DFT results

* CaZn4Al2 (space group I4/mmm): r²SCAN bare intraband plasma frequency ħω_p 6.69 eV, minimum unscreened plasma energy over polarizations 6.60 eV, lowest volume plasmon energy Ep 13.43 eV, −ε′/ε″ (633 nm) 0.71, total solar absorptance of an opaque surface 23 %, light transmittance τv of a 10 nm layer 14 %
* Sc3Sb2Te (space group P6_3/mmc): r2SCAN+rVV10 bare intraband plasma frequency ħω_p 2.79 eV, minimum unscreened plasma energy over polarizations 1.16 eV, lowest volume plasmon energy Ep 16.07 eV, total solar absorptance of an opaque surface 59 %, light transmittance τv of a 10 nm layer 35 %, hyperbolic spectral bandwidth Δ(ħω) 0.13 eV
* MoCr2C (space group Cmcm): r²SCAN bare intraband plasma frequency ħω_p 3.84 eV, minimum unscreened plasma energy over polarizations 2.61 eV, total solar absorptance of an opaque surface 35 %, light transmittance τv of a 10 nm layer 14 %, hyperbolic spectral bandwidth Δ(ħω) 0.00 eV, avg. Im ε_inter for λ from 800 to 2500 nm 66
* Ni4PtZn5 (space group P4/mmm): r²SCAN bare intraband plasma frequency ħω_p 6.03 eV, minimum unscreened plasma energy over polarizations 5.57 eV, lowest volume plasmon energy Ep 13.12 eV, −ε′/ε″ (633 nm) 0.56, total solar absorptance of an opaque surface 37 %, light transmittance τv of a 10 nm layer 34 %
* AgMg2Ca (space group P4/nmm): r²SCAN bare intraband plasma frequency ħω_p 5.70 eV, lowest volume plasmon energy Ep 9.38 eV, −ε′/ε″ (633 nm) 1.8, total solar absorptance of an opaque surface 17 %, light transmittance τv of a 10 nm layer 39 %, hyperbolic spectral bandwidth Δ(ħω) 0.00 eV
* Au3RhLa2Ge4 (space group P-4m2): r²SCAN bare intraband plasma frequency ħω_p 4.05 eV, minimum unscreened plasma energy over polarizations 3.22 eV, lowest volume plasmon energy Ep 13.16 eV, −ε′/ε″ (633 nm) 0.05, total solar absorptance of an opaque surface 42 %, light transmittance τv of a 10 nm layer 27 %
* InCaSr2N (space group P4/mmm): r2SCAN+rVV10 bare intraband plasma frequency ħω_p 1.92 eV, minimum unscreened plasma energy over polarizations 0.77 eV, lowest volume plasmon energy Ep 6.72 eV, total solar absorptance of an opaque surface 65 %, light transmittance τv of a 10 nm layer 55 %, hyperbolic spectral bandwidth Δ(ħω) 0.00 eV
* Au2Pd7Ba3 (space group R-3m): r²SCAN bare intraband plasma frequency ħω_p 1.70 eV, lowest volume plasmon energy Ep 22.67 eV, total solar absorptance of an opaque surface 48 %, light transmittance τv of a 10 nm layer 25 %, hyperbolic spectral bandwidth Δ(ħω) 0.00 eV, avg. Im ε_inter for λ from 800 to 2500 nm 23
* Sn5Mg (space group C2/m): r²SCAN bare intraband plasma frequency ħω_p 8.31 eV, minimum unscreened plasma energy over polarizations 7.11 eV, lowest volume plasmon energy Ep 13.23 eV, −ε′/ε″ (633 nm) 1.7, total solar absorptance of an opaque surface 13 %, light transmittance τv of a 10 nm layer 11 %
* Nb4TaSr2O9 (space group P4/mmm): r²SCAN bare intraband plasma frequency ħω_p 3.03 eV, minimum unscreened plasma energy over polarizations 0.91 eV, lowest volume plasmon energy Ep 2.52 eV, interband absorption onset energy 0.65 eV, photon-energy span of the clear window above the plasmon 0.00 eV, total solar absorptance of an opaque surface 62 %
* CuPtRhTa (space group I-4m2): r²SCAN bare intraband plasma frequency ħω_p 5.33 eV, minimum unscreened plasma energy over polarizations 4.49 eV, lowest volume plasmon energy Ep 14.56 eV, total solar absorptance of an opaque surface 45 %, light transmittance τv of a 10 nm layer 18 %, hyperbolic spectral bandwidth Δ(ħω) 0.10 eV
* Sn3IrNb12 (space group Pmmm): r²SCAN bare intraband plasma frequency ħω_p 2.36 eV, minimum unscreened plasma energy over polarizations 2.07 eV, lowest volume plasmon energy Ep 19.67 eV, −ε′/ε″ (633 nm) 0.22, total solar absorptance of an opaque surface 36 %, light transmittance τv of a 10 nm layer 16 %